First-principles data

r2SCAN with HSE06 band edges predicts that interstitial Mg in MgMoO4·H2O [P-1] (in the growth that favours it most) (remark: further charges may be stable) has a formation energy with Fermi level in mid gap of 1.59 eV. r2SCAN with spin–orbit coupling gives tetragonal CsK₂MnCl₅ [I4/mcm] a magnetic anisotropy constant of -0.0085 MJ/m³ and a magnetic anisotropy energy of -0.014 meV per magnetic atom. r²SCAN predicts that Ba7Pt5 [C2/m] has an elastic constant (C46) of 1.0 GPa. r²SCAN gives hexagonal YRh₃Sn₂ [P6/mmm] a unscreened plasma energy of free electrons of 4.72 eV, a least unscreened plasma energy over polarisations of 2.26 eV, a lowest plasmon of 14.54 eV, a plasmonic quality −ε1/ε2 at 633 nm of 0.61, a sunlight absorbed by an opaque piece of 40 % and a daylight through a 10 nm film of 37 %. r²SCAN predicts that monoclinic SrCu₂(TeO₃)₂Cl₂ [P2₁] (T/K = 600) has a frequency below which heat is carried (50%) of 37 cm-1 and a frequency below which heat is carried (90%) of 111 cm-1. r2SCAN+rVV10 gives tetragonal LaSnSb₂ [P4/mmm] a permittivity at 633 nm (ε1) of -9.2 and a permittivity at 633 nm (ε2) of 18. r2SCAN+U gives NiC2O4 [P21/c] (at 600 K) a median free path (heat carriers) of 9.5 nm, a median speed (heat carriers) of 3.6 km/s and a median lifetime (heat carriers) of 2.4 ps. r²SCAN gives orthorhombic SrCa₂Au₃ [Cmmm] a plasma frequency of 5.94 eV, a rms Fermi velocity of 7.20 ×10⁵ m/s, a resistivity times mean free path of 10.8 ×10⁻¹⁶ Ω m², a lowest plasma frequency of 5.75 eV, a highest plasma frequency of 6.04 eV and a resistivity times mean free path along best axis of 10.6 ×10⁻¹⁶ Ω m². r²SCAN predicts that monoclinic Fe₂Pd₈Si [C2/m] has a site moments (Fe) of 3.48 μB. r2SCAN+rVV10 predicts that monoclinic TbHoCl₆ [C2] has an electron effective mass of 1.30 m_e. r²SCAN gives triclinic NiPd₇Cu₄ [P1̄] a magnetic moment of 0.16 μB/atom. r²SCAN gives orthorhombic ThRu₂B₂ [Fddd] a Fermi velocity of 4.90 10⁵ m/s. r2SCAN+rVV10 gives P63mc BeO(10-10) on R-3m CuAlO2(11-20) a work of separation of 0.887 J/m², a shortest distance across of 1.68 Å and an interface dipole of -0.239 eV. PBEsol gives the (100) facet of orthorhombic H₂MnOCl₂ [Pnma] (film thickness 4.4 Å) a surface energy of 0.20 J/m2. PBEsol gives rhombohedral SnB₂TiS₆ [R3̄] (+0.5% biaxial strain parallel to (0001)) a lowest optical phonon at the zone centre (negative if imaginary) of 48.44 cm⁻¹. r2SCAN+U predicts that Na2Tl2CoF6 [C2/m] has an other spins edge below the valence band top of 0.40 eV and an other spins edge above the conduction band bottom of 0.02 eV. r²SCAN gives tetragonal La₂MgIr₄Sn₃ [P4̄m2] a formation energy of -0.66 eV/atom. r²SCAN gives orthorhombic CeEu₂Si₄ [Immm] a magnetisation of 1.00 T. r²SCAN predicts that tetragonal Sr₂MgAu₃Sn₄ [P4̄m2] has a reflectance (450 nm) of 48 %, a reflectance (550 nm) of 48 %, a reflectance (633 nm) of 48 % and a reflectance (650 nm) of 48 %. rev-vdW-DF2 gives KRb3Pd2H4 [Amm2] (remark: doubtful: it includes the strain energy of another functional's geometry) a formation energy of -0.25 eV/atom. r2SCAN with spin–orbit coupling predicts that rhombohedral Hf₄FeCo₂ [R3̄m] has an orbital moments (spins along a, Co) of 0.043 μB. r2SCAN+rVV10 gives orthorhombic Ca₄Sb₃ [Pbam] a mean Bader charge (Ca) of 1.39 e and a mean Bader charge (Sb) of -1.85 e. r2SCAN+rVV10 predicts that tetragonal Hg₂SeS [I4̄2d] has a field gradient Vzz (Se) of -1.35 ×10²¹ V/m², a field gradient's asymmetry (Se) of 0.00, a field gradient Vzz (S) of 0.59 ×10²¹ V/m², a field gradient's asymmetry (S) of 0.00, a quadrupole coupling size (S) of 0.987 MHz and a highest NQR line (S) of 0.493 MHz. r2SCAN+rVV10 predicts that monoclinic Ba₂InTaS₆ [P2₁/c] has a shear modulus of 28.3 GPa, a Young's modulus of 75.2 GPa, a Poisson ratio of 0.33, a density of 5.24 g/cm³, a hydrostatic bulk modulus of 74.0 GPa and a universal anisotropy index of 0.35. r2SCAN+rVV10 gives monoclinic Cs₃Sc₂PaSe₆ [C2/m] a volume of 30.1 Å³/atom. PBEsol gives hexagonal NiCu₁₅ [P6̄m2] a volume of 11.3 Å³/atom. r2SCAN+U predicts that monoclinic FeSn(PO₄)₂ [P2₁/m] has a rms displacement along one axis at 298 K (Fe) of 0.086 Å, a rms displacement along one axis at 298 K (Sn) of 0.068 Å, a rms displacement along one axis at 298 K (P) of 0.071 Å and a rms displacement along one axis at 298 K (O) of 0.090 Å. r²SCAN gives hexagonal Zr₄InC₂Te [P6̄m2] a wavelength (dip in reflectance) of 420 nm and a reflectance (dip in reflectance) of 37 %. r²SCAN gives stannite Cu₂HgSnTe₄ (+2.4% [001] uniaxial strain) a volume of 30.5 Å³/atom. r2SCAN+rVV10 predicts that monoclinic Zn₃PBr₂F [Pm] has an electron mass (at 5° from the normal to the bc plane) of 0.33 m_e and an electron mass (across that direction) of 0.26 m_e. r2SCAN with HSE06 band edges predicts that a N-for-S substitution in alpha-NaSbS₂ (under the most favorable growth conditions for the defect) has a formation energy with Fermi level in mid gap of 2.31 eV. r2SCAN with spin–orbit coupling gives holes in SrBiGaO5 [C2/c] a highest power factor over relaxation time (300 K) of 15 ×10¹⁰ W/(m K² s), a highest power factor over relaxation time (600 K) of 19 ×10¹⁰ W/(m K² s) and a highest power factor over relaxation time (900 K) of 19 ×10¹⁰ W/(m K² s).